Simulation summary

With r²SCAN+D3(BJ), we obtain for FeTaSe3 (#11) (remark: not the ground state) a mean bond length at the Se site for 3-fold coordination of 2.534 Å.

Calculations on HgIn2Te3Se (#8) with hybrid DFT (HSE06) yield a mean bond length at the Se site for 3-fold coordination of 2.662 Å and a mean bond length at the Te site for 3-fold coordination of 2.818 Å.